Calculated properties

Formula, Space group, Functional, Remark, Total spin moment [μB/formula unit]
Sc₂Te₅O₁₃, No. 2, r2SCAN+D4, -, 0.00
Co₃PdPt₃, No. 146, PBE, another spin order may be lower, 6.86
CaTiBr₅, No. 15, r2SCAN, another spin order may be lower, 1.00
La₂BiI₂, No. 166, r2SCAN+rVV10, -, 0.00
YTiF₆, No. 225, r2SCAN, another spin order may be lower, 1.00
ScNi₄Si₃, No. 38, r2SCAN, -, 0.00
CaLaFe₄Pb₄, No. 123, vdW-DF2, another spin order may be lower, 10.59
TlAsTe₂, No. 164, r2SCAN+rVV10, -, 0.00
Sc₂NiAlO₆, No. 146, HSE12s, another spin order may be lower, 1.0
CeThBr₇, No. 160, r2SCAN+U, the magnetic order is undecided, 0.33
LiMgPdSn-type MnFeCoGa, -, r2SCAN, -, 0.00
NaAcS2, R-3m, r2SCAN, -, 0.00
Ge5Se6, C2/m, r2SCAN+rVV10, -, 0.00
Mo₂BP, No. 194, r2SCAN, -, 0.00
FeZn7, Fm-3m, WC, -, 1.74
MnFe₅Co₆, No. 71, r2SCAN, -, 28.72
La₂VN₃, No. 71, r2SCAN, -, 0.00
Mn₂Fe₅OF₂, No. 10, r2SCAN, the magnetic order is undecided, 14.26
monoclinic MoO₂, -, revTPSS, -, 0.00
ScNb₂Mn₃, No. 123, HSE06, -, 7.05
Sr₃ZrRhO₇, No. 107, HSE06, another spin order may be lower, 1.00
wurtzite ZnO, -, HSE06, -, 0.00
BiGaS₃, No. 40, r2SCAN+rVV10, -, 0.00
CrO2H, R-3m, r2SCAN+U, -, 0.00